First-principles data

cobalt nickel silicide Co3NiSi2 (P21/m)
functional: DFT (LDA)
unit cell volume: 121.4 Å³
number of atoms in the cell: 12

lead iron niobium oxide Pb3FeNb2O9 (P-3m1)
functional: MACE-MPA-0 (machine-learned potential)
unit cell volume: 208.8 Å³
number of atoms in the cell: 15

SrCrF6 (P-1)
functional: r2SCAN+U
unit cell volume: 98.64 Å³
number of atoms in the cell: 8

CeAgIBr4 (C2/m)
functional: r2SCAN+rVV10
unit cell volume (Z = 4): 1004 Å³

1T-TiSe2
functional: vdW-DF3-opt2
unit cell volume: 64.10 Å³
number of atoms in the cell: 3

bismuth vanadium oxide BiVO4 (C2)
functional: DFT-PBEsol
unit cell volume (Z = 2): 178.8 Å³

tantalum manganese silicide Ta48MnSi15 (P1)
functional: DFT-r2SCAN
unit cell volume (Z = 1): 1080 Å³

tantalum silicide Ta3Si5 (Pmmm)
functional: DFT-r2SCAN
unit cell volume (8 atoms): 121.9 Å³

WIrGe (F-43m)
functional: vdW-DF3-opt2
unit cell volume: 207.9 Å³
number of formula units Z: 4
volume per atom: 17.33 Å³

Ba4TlCdSn2 (R-3m)
functional: DFT-r2SCAN
unit cell volume (hexagonal axes, Z = 3): 916.9 Å³

lanthanum platinum germanide La2Pt3Ge (R-3m)
functional: DFT-r2SCAN
unit cell volume (hexagonal axes): 359.3 Å³
number of formula units Z: 3
volume per atom: 19.96 Å³

B1 AlN
functional: DFT-r2SCAN
unit cell volume: 65.64 Å³
number of atoms in the cell: 8

IrPS (P213)
functional: DFT-PBEsol
unit cell volume (Z = 4): 178.6 Å³
volume per atom: 14.89 Å³

Mg4TeS3 (Pm-3m)
functional: DFT-HSE06
unit cell volume: 158.8 Å³
number of formula units Z: 1
volume per atom: 19.85 Å³

cobalt manganese oxide Co3Mn7O16 (Pm)
functional: r2SCAN+U
unit cell volume (26 atoms): 267.0 Å³
volume per atom: 10.27 Å³

CaMgS2 (Cmcm)
functional: PET-MAD-S 1.6 (machine-learned potential)
unit cell volume (16 atoms): 357.6 Å³